DFT (r2SCAN) gives BaZnIn<sub>6</sub> in No. 123 an E<sub>hull</sub> of 7 meV per atom, an E<sub>coh</sub> of 2.56 eV/atom, a density of states at the Fermi level of 0.28 per eV per atom, a bare Sommerfeld coefficient of 5.36 mJ/(mol K²) and a crystallographic density D<sub>x</sub> of 6.69 g/cm3.